At the r²SCAN level, La2TiAu3Ge4 (space group P-4m2) shows a number of electrons in occupied 5d states per Au atom of 9.5, a barycentre of the filled part of the Au 5d band referenced to the Fermi energy of -5.58 eV, a number of electrons in occupied 4s states per Ge atom of 1.5, a barycentre of the filled part of the Ge 4s band referenced to the Fermi energy of -8.81 eV, a number of electrons in occupied 4p states per Ge atom of 3.0 and a barycentre of the filled part of the Ge 4p band referenced to the Fermi energy of -3.37 eV. According to r²SCAN, BaCa2Ga2Al3 (space group P63/mmc) has a number of electrons in occupied 3p states per Al atom of 2.5 and a barycentre of the filled part of the Al 3p band referenced to the Fermi energy of -3.04 eV. According to r2SCAN+U+rVV10, NiRe2O8·4H2O (space group P-1) has a number of electrons in occupied 1s states per H atom of 0.3 and a hydrogen 1s band centre (filled states only, valence band top at zero) of -6.94 eV. According to r2SCAN+rVV10, Gd6FeBi2 (space group P-62m) has a number of electrons in occupied 5d states per Gd atom of 2.2, a barycentre of the filled part of the Gd 5d band referenced to the Fermi energy of -1.76 eV, a number of electrons in occupied 4f states per Gd atom of 7.0, a barycentre of the filled part of the Gd 4f band referenced to the Fermi energy of -5.68 eV, a number of electrons in occupied 3d states per Fe atom of 6.6 and a barycentre of the filled part of the Fe 3d band referenced to the Fermi energy of -2.64 eV.